DFT results

SrTeO4 [Pbcn], (111) surface
functional: r2SCAN meta-GGA
γ_surf: 0.69 J/m²

Ba2Au4BiSb3 [P-4m2, No. 115]
functional: r2SCAN+rVV10
bulk resistivity times mean free path along the axis where the product is largest: 49.8 ×10⁻¹⁶ Ω m²

F as an interstitial at the interface of Al(001) on Ge(001), 1.55×10¹⁴ per cm²
functional: r2SCAN meta-GGA
remark: another sort of site lies lower; a lone dopant may differ; an idealized interface; this method failed its lab check
solute energy difference (aluminum interior minus germanium interior): -0.70 eV
ΔΦBn (doped − undoped): 0.02 eV

C18H12F4 [P-1, No. 2]
functional: r2SCAN+rVV10
distance to the convex hull: 247 meV atom⁻¹
cohesive energy per atom: 5.23 eV per atom
ρ_calc: 1.54 g cm⁻³

NaB(OH)4 [P2_1/c, No. 14]
functional: r2SCAN+rVV10
E_exf per unit area: 35.3 meV/Å²
E_exf: 58 meV atom⁻¹
monolayer ionization potential: 6.34 eV
depth of the monolayer conduction band minimum below the vacuum level: 0.80 eV
layer thickness d (between outermost atomic centres): 5.17 Å

MoO3 [Pna21], Nb on Mo's site
functional: r2SCAN with HSE06 band edges
number of unpaired electrons (q = +2): 1
number of unpaired electrons (q = +1): 0.00
number of unpaired electrons (q = -1): 0.00

RhIr4 [I4/m], (110) surface
functional: r2SCAN+rVV10
E_vac − EF: 4.93 eV

CaSn2Se3 [Immm, No. 71], conduction-band electrons
functional: r2SCAN+SOC
remark: The undoped crystal's own electrons and holes change the coefficient by 10 μV/K or more up to 10¹⁸ per cm³ at 600 K and up to 10¹⁹ at 900 K, and the second set's often at heavier doping and lower temperature too. Those values hang on the gap, and on giving electrons and holes the same relaxation time. r2SCAN usually makes a gap too narrow. HSE06 gives these bands a gap of 0.72 eV
peak τ-scaled power factor σS²/τ at room temperature under the constraint abs(S) ≥ 100 μV K⁻¹: 14 ×10¹⁰ W/(m K² s)

Nb2Ir2InSb(101) surface [I-42d, No. 122], top layer Ir, then NbSb, from the bulk band edges
functional: r2SCAN meta-GGA
surface ionization potential: 4.39 eV

LaSbO4 [P2_1/c, No. 14]
functional: r2SCAN meta-GGA
electron Fröhlich coupling constant: 2.41
conduction-band polaron binding energy: 139 meV
m*_pol (electron): 0.88 mₑ
hole Fröhlich coupling constant: 4.69
polaron binding energy Ep (holes): 279 meV
average LO phonon energy: 56 meV

Fd-3m ZnAl2O4(100) on Pm-3m PbTiO3(100)
functional: r2SCAN+rVV10 with HSE06 band edges
valence band discontinuity ΔEv (positive if higher in ZnAl2O4): -1.63 eV
conduction band discontinuity ΔEc (positive if higher in ZnAl2O4): 1.70 eV

Al2Ga2SiO8 [C2/m, No. 12]
functional: DFT (PBEsol)
average high-frequency dielectric constant: 3.430
directionally averaged long-wavelength refractive index: 1.852

Zn4MnTe5 [I-4, No. 82]
functional: r2SCAN+rVV10 and PBEsol+U
remark: signs depend on the cell's orientation
e14: -0.03 C/m²
e15: -0.03 C/m²
e31: -0.02 C/m²
e36: -0.03 C/m²

Rb3CeTb3Se8 [R-3m, No. 166]
functional: r2SCAN+rVV10 shifted to the HSE06 gap
real part of the refractive index at 589 nm with the electric field perpendicular to c: 2.64
RI at 589 nm (along c): 2.26

IrCuAl2 [Cmme]
functional: r2SCAN meta-GGA
max. phonon frequency: 530 1/cm
⟨ωph⟩: 229 1/cm
Debye temperature from the first moment of the phonon density of states: 440 K
largest phonon DOS gap: 0 1/cm
zero-point energy (ZPE): 42.7 meV atom⁻¹
mass-specific isochoric heat capacity at 298 K: 0.286 J g⁻¹ K⁻¹

Mg(10-10) (P6_3/mmc)/Nb3Pt(100) (Pm-3n) stack, lattice match 2
functional: r2SCAN+rVV10
ideal work of separation (W_sep): 3.01 J/m²
shortest interatomic distance across the interface: 2.53 Å
contact potential difference Φ(Mg) − Φ(Nb3Pt): -0.808 eV

UTa3O10 [Fddd]
functional: r2SCAN+U
mean Bader charge on uranium atoms: 2.88 e
mean Bader charge on tantalum atoms: 3.09 e
mean Bader charge on oxygen atoms: -1.21 e

Ti5Al2C3 MAX phase
functional: r2SCAN meta-GGA
DOS at the Fermi level: 0.31 per eV per atom

La2O(CN2)2(110) surface [C2/c, No. 15], top layer N, then C, from the bulk band edges
functional: r2SCAN meta-GGA
surface ionization potential: 5.94 eV

MgInGaSe4 [I-4, No. 82], for T = 300 K
functional: r2SCAN+rVV10
frequency ω at which the normalized cumulative κL of 100 nm grains reaches 50%: 41 1/cm
frequency ω at which the normalized cumulative κL of 100 nm grains reaches 90%: 87 1/cm

SrYZn10 [Pmmm, No. 47]
functional: r2SCAN meta-GGA
CIE L*: 81
CIE a*: 3
b* value: -3
C* value in CIELAB color space: 4

Rb6H2ICl3 [C2/m, No. 12]
functional: r2SCAN+rVV10 shifted to the HSE06 gap
static refractive index n(0): 1.59
high-frequency dielectric constant: 2.54
index of refraction at 589 nm: 1.62
birefringence in the long-wavelength limit: 0.005
optical birefringence at 589 nm: 0.006
Abbe's number: 28

InP, O_P-P_In complex
functional: HSE06 hybrid DFT
remark: shallow levels aren't counted
maximum stable charge: 3 e
most negative stable charge state: 1 e

Y7Ir2Te2 [Imm2]
functional: r2SCAN meta-GGA
elastic constant C11: 126 GPa
elastic constant C12: 51.2 GPa
elastic constant C13: 52.2 GPa
elastic constant C22: 112 GPa
elastic constant C23: 44.7 GPa
elastic constant C33: 87.8 GPa